Compound; Space group; System; Method; Sensitivity of the electrical resistivity to a factor-of-ten decrease in the assumed scattering rate [%]; Thermoelectric power factor S²σ of the paramagnetic phase at 600 K from DMFT [μW/(cm K²)]; Electronic thermal conductivity κe in the paramagnetic state at 600 K from DMFT [W/m·K]
FeIr3; Pm-3m; j: 1.2, double counting: fixed, bands: r2scan, kelvin: 600; r2SCAN+DMFT at 600 K with J = 1.2 eV and a fixed double counting; 38; 0.0; 47.5